Calculated properties

Calculations on Rb2CeAcS4 [P2/m] with r2SCAN+rVV10 yield a site moments (Ce) of 1.00 μB.
Calculations on GdNiBC [P4/nmm] with DFT (r2SCAN) yield a site moments (Gd) of 6.92 μB and a site moments (C) of -0.06 μB.
With DFT (r2SCAN), we obtain for Zr2TiPtN [P4/mmm] a site moments (Zr) of 0.04 μB and a site moments (Ti) of 0.35 μB.
Calculations on SrEuMgWO6 [F-43m] with DFT (r2SCAN) yield a site moments (Eu) of 6.76 μB and a site moments (W) of 0.06 μB.
With DFT (r2SCAN), we obtain for YSc4Si4 [P2_12_12_1] a site moments (Y) of 0.08 μB.
With r2SCAN+U+rVV10, we obtain for CsNaMnCl6 [P312] a site moments (Mn) of 3.15 μB and a site moments (Cl) of -0.05 μB.
Calculations on Ca2FeRuB2 [P-4m2] with r2SCAN+rVV10 yield a site moments (Fe) of 1.98 μB, a site moments (Ru) of 0.14 μB and a site moments (B) of -0.08 μB.
With r2SCAN+U, we obtain for FrVO(PO4) [P2_12_12_1] a site moments (V) of 0.71 μB.